Simulation summary

Zr2HfS3Se3 (space group P3m1, No. 156) was studied in r²SCAN+D3(BJ), where its cell volume V (Z = 1) equals 215.3 Å³ and its volume per atom equals 23.92 Å³.
Within SevenNet-0 (machine-learned potential), ScCu4Au (space group F-43m) is found to have a volume of the conventional unit cell of 339.8 Å³ and a number of atoms in the cell of 24.
Within PBEsol+D3, gamma-Ge3N4 (space group Fd-3m, No. 227) is found to have a unit cell volume of 556.3 Å³ and a number of atoms in the cell of 56.
KNi2Te2 (space group Fmmm) was studied in DFT-PBEsol, where its cell volume V equals 459.9 Å³ and its number of formula units Z equals 4.